At the r2SCAN level, Zn₂MoO₅ (Pna2₁, no. 33) shows a total spin moment per formula unit of 0.00 μB.

At the revTPSS level, nine-layer rhombohedral barium ruthenate shows a net magnetisation per formula unit of 0.02 μB.

According to LAK, LaV₂Al₂₀ (Fd3̄m, no. 227) has a magnetic moment of 0.00 μB/formula unit.

According to r2SCAN+U, MgMn2F6 (R-3) (remark: the magnetic order is undecided) has a total magnetic moment per formula unit of 10.00 μB.

According to r2SCAN, Ba₂CuO₂Se (P4/mmm, no. 123) has a total magnetic moment of 0.00 μB per formula unit.

According to PBE, MnCrP₈ (C2, no. 5) (remark: another spin order may be lower) has a net magnetic moment of 1.30 μB per formula unit.

At the r2SCAN level, Ba₅B₄O₁₀F₂ (C2/c, no. 15) shows a net moment of 0.00 μB/formula unit.

At the HSE06 level, Ba₂SbO₂(AsO₄) (Cc, no. 9) shows a total spin moment per formula unit of 0.00 μB.

At the WC level, LaFeO3 (R-3c) (remark: other calculations of this phase find no net moment) shows a magnetic moment of 2.86 μB per formula unit.

According to PBE, GdErV₂O₈ (I4̄m2, no. 119) (remark: another spin order may be lower) has a magnetic moment per formula unit of 10.00 μB.

At the r2SCAN+rVV10 level, Cs₂OsO₄Cl₂ (P4̄m2, no. 115) shows a total magnetic moment per formula unit of 0.00 μB.

At the r2SCAN+rVV10 level, Ba₃H₄Cl (R3, no. 146) (remark: the magnetic order is undecided) shows a magnetic moment per formula unit of 0.9 μB.

According to r2SCAN, CeGaO₃ (cerium gallate) (Pnma, no. 62) (remark: the magnetic order is undecided) has a total spin moment of 1.0 μB per formula unit.

According to r2SCAN+rVV10, K₃Ca₂F₇ (I4/mmm, no. 139) has a total magnetic moment of 0.00 μB per formula unit.

According to r2SCAN+rVV10, TlGaPaCl₆ (P3̄1c, no. 163) has a net magnetic moment of 1.00 μB per formula unit.

At the DD-r2SCANH level, K₂MnCl₄Br₂ (I4/mmm, no. 139) (remark: another spin order may be lower) shows a magnetic moment of 3.00 μB per formula unit.